DFT results

BaMgF<sub>4</sub> (space group Cmc2<sub>1</sub>) by hybrid DFT (HSE06) → conventional cell volume (24 atoms) 354.7 Å³
CsErS<sub>2</sub> (space group R-3m) by MACE-MPA-0 (machine-learned potential) → conventional cell volume (hexagonal axes) 346.9 Å³, number of formula units Z 3
InAlAsSb (space group P3m1) by DFT (r2SCAN) → conventional cell volume 230.5 Å³, number of formula units Z 2
Ga3Bi5 (space group C2/m) by r²SCAN+rVV10 → conventional cell volume 4714 Å³, number of atoms in the cell 160
Cu<sub>2</sub>GaTe<sub>3</sub> (space group Cc) by DFT (r2SCAN) → conventional cell volume 634.6 Å³, number of formula units Z 4, volume per atom 26.44 Å³
C54 TiSi2 (space group Fddd) by r²SCAN+D3(BJ) → conventional cell volume (Z = 8) 328.5 Å³
Ca<sub>6</sub>PN<sub>2</sub>I<sub>3</sub> (space group C2/m) by r²SCAN+rVV10 → conventional cell volume 589.4 Å³, number of formula units Z 2
MgScSn<sub>2</sub> (space group P4/mmm) by MACE-MPA-0 (machine-learned potential) → conventional cell volume (Z = 1) 91.25 Å³
Ti2PtNiSi4 (space group Pm) by DFT (PBE) → conventional cell volume (Z = 1) 119.1 Å³, volume per atom 14.88 Å³
Ta<sub>11</sub>W (space group Cmmm) by DFT (r2SCAN) → conventional cell volume 428.1 Å³, number of formula units Z 2
Cs<sub>4</sub>KF<sub>5</sub> (space group I4) by r²SCAN-L → conventional cell volume 505.1 Å³, number of atoms in the cell 20, volume per atom 25.25 Å³
fluorite-type NiSi<sub>2</sub> by DFT (r2SCAN) → conventional cell volume 156.2 Å³, number of atoms in the cell 12
Ba<sub>2</sub>Co<sub>2</sub>O<sub>5</sub> (space group Imma) by r²SCAN+U → conventional cell volume (36 atoms) 516.2 Å³
NiCoIr2O6 (space group P2/m) by r²SCAN+U → conventional cell volume (Z = 4) 414.0 Å³, volume per atom 10.35 Å³
Ga2Te5 (space group C2/m) by rev-vdW-DF2 → conventional cell volume (14 atoms) 445.3 Å³, volume per atom 31.81 Å³
ZrWTe4 (space group Pc) by DFT (r2SCAN) → conventional cell volume (12 atoms) 338.1 Å³
MoPtO<sub>4</sub> (space group I4<sub>1</sub>md) by DFT (r2SCAN) → conventional cell volume 269.1 Å³, number of atoms in the cell 24
Nb3SI6Br (space group P3m1) by r²SCAN+rVV10 → conventional cell volume (11 atoms) 332.6 Å³, volume per atom 30.24 Å³
Cs<sub>2</sub>SiF<sub>6</sub> (space group Fm-3m) by DFT (r2SCAN) → conventional cell volume 701.5 Å³, number of atoms in the cell 36
CaHfPt<sub>2</sub>Sb<sub>2</sub> (space group P-4m2) by optB86b-vdW → conventional cell volume (Z = 1) 135.5 Å³, volume per atom 22.59 Å³
SrRu<sub>2</sub>Sn<sub>2</sub> (space group I4/mmm) by DFT (r2SCAN) → conventional cell volume 229.3 Å³, number of atoms in the cell 10
ScAu (space group P4/nmm) by DFT (PBEsol) → conventional cell volume (Z = 2) 78.76 Å³, volume per atom 19.69 Å³
WNiP (space group P-62m) by DFT (r2SCAN) → conventional cell volume 109.4 Å³, number of formula units Z 3
B1 HfN by DFT (PBE) → conventional cell volume (8 atoms) 93.25 Å³
ZrCuSi<sub>2</sub> (space group P4/nmm) by DFT (PBE) → conventional cell volume (8 atoms) 125.0 Å³
chalcopyrite CuAlTe<sub>2</sub> by HSEsol → conventional cell volume 429.1 Å³, number of formula units Z 4
LaPdAuSn<sub>2</sub> (space group P4/nmm) by PET-MAD-S 1.6 (machine-learned potential) → conventional cell volume (10 atoms) 233.6 Å³, volume per atom 23.36 Å³
D022 VNi<sub>3</sub> by N12 → conventional cell volume (Z = 2) 86.38 Å³
GeSe<sub>2</sub> (space group R-3m) by vdW-DF-cx (remark: doubtful: it relaxed to a cell whose proportions differ from the given one's by over 8%) → conventional cell volume (hexagonal axes, 9 atoms) 201.2 Å³
C24H15NF6O8S8 (space group P-1) by DFT (LDA) → conventional cell volume (Z = 1) 603.4 Å³, volume per atom 9.732 Å³
K<sub>2</sub>EuTa<sub>2</sub>O<sub>7</sub> (space group I4/mmm) by DFT (r2SCAN) → conventional cell volume (24 atoms) 343.9 Å³, volume per atom 14.33 Å³
Li<sub>4</sub>La<sub>5</sub>Se<sub>7</sub> (space group P-3m1) by r²SCAN+rVV10 → conventional cell volume (Z = 1) 390.6 Å³